formula & symmetry & functional & result \\
\hline
orthorhombic La2PuN4 & Pbam, No. 55 & r2SCAN shifted to the HSE06 gap & long-wavelength limit of the optical refractive index n∞ 3.06; high-frequency dielectric constant ε∞ 9.34; double refraction at long wavelengths 0.474; optical birefringence at 589 nm 2.170; lowest photon energy with direct absorption coefficient α_dir ≥ 1 μm⁻¹ 1.72 eV; calculated absorption onset energy minus bandgap 0.02 eV \\
Sr2ZnO2Cl2 & I4/mmm & r2SCAN shifted to the HSE06 gap & long-wavelength limit of the optical refractive index n∞ 1.85; high-frequency dielectric constant ε∞ 3.41; index of refraction at 589 nm 1.88; double refraction at long wavelengths 0.015; optical birefringence at 589 nm 0.015; reciprocal dispersive power 43 \\
cubic LiY5Se8 & F-43m, No. 216 & r2SCAN+rVV10 shifted to the HSE06 gap & long-wavelength limit of the optical refractive index n∞ 2.36; high-frequency dielectric constant ε∞ 5.59; index of refraction at 589 nm 2.52; reciprocal dispersive power 11; lowest photon energy with direct absorption coefficient α_dir ≥ 1 μm⁻¹ 3.24 eV; calculated absorption onset energy minus bandgap 0.47 eV \\
monoclinic Sn2Cl3F & C2/m, No. 12 & r2SCAN+rVV10 shifted to the HSE06 gap & long-wavelength limit of the optical refractive index n∞ 2.07; high-frequency dielectric constant ε∞ 4.27; index of refraction at 589 nm 2.15; double refraction at long wavelengths 0.056; optical birefringence at 589 nm 0.059; reciprocal dispersive power 17 \\